First-principles data

Calculations on ZnAl2S4 (Fd-3m) with r²SCAN yield a cell volume of 1004 Å³ and a number of atoms in the cell of 56.

Calculations on TaNi₂Ru (P4₂/mmc, No. 131) with r²SCAN yield a unit cell volume of 102.9 Å³ and a number of atoms in the cell of 8.